Ag2Ga2SeS3 in C2 by DFT (r2SCAN) => ε∞ 6.59, ionic dielectric constant ε_ion 2.87, n 2.57, birefringence 0.077, sub-bandgap reflectance 0.193, electronic contribution to the polarizability 27.7 Å³ per formula unit
InK2P2S7 in C2/m, No. 12 by hybrid DFT (HSE06) => ε∞ 4.08, n 2.02, birefringence 0.254, sub-bandgap reflectance 0.114, electronic contribution to the polarizability 36.8 Å³ per formula unit
inverse trirutile Cr2TeO6 by r2SCAN+U and HSE06 => ε∞ 4.58, ionic dielectric constant ε_ion 5.46, n 2.14, birefringence 0.162, sub-bandgap reflectance 0.132, electronic contribution to the polarizability 12.2 Å³ per formula unit
MoInMg2O6 in P1, No. 1 by r2SCAN+U and HSE06 => ε∞ 4.38, ionic dielectric constant ε_ion 12.4, n 2.09, birefringence 0.037, sub-bandgap reflectance 0.125, electronic contribution to the polarizability 14.1 Å³ per formula unit
RhPdAgF6 in P42nm, No. 102 by hybrid DFT (HSE06) => ε∞ 3.37, n 1.84, birefringence 0.035, sub-bandgap reflectance 0.087, electronic contribution to the polarizability 13.4 Å³ per formula unit
Mo2Mg4O9 in P-3c1, No. 165 by hybrid DFT (HSE06) => ε∞ 4.52, min. optical phonon freq. (Γ point) 75 1/cm, highest Γ-point phonon frequency including LO–TO splitting 802 1/cm
Ir2CaO6 in P-31m, No. 162 by PBEsol+U => ε∞ 16.3, ionic dielectric constant ε_ion 5.34, n 4.04, birefringence 1.962, sub-bandgap reflectance 0.363, electronic contribution to the polarizability 22.9 Å³ per formula unit
GaSiAsSe in P3m1, No. 156 by hybrid DFT (HSE06) => ε∞ 7.94, n 2.82, birefringence 0.499, sub-bandgap reflectance 0.227, electronic contribution to the polarizability 15.9 Å³ per formula unit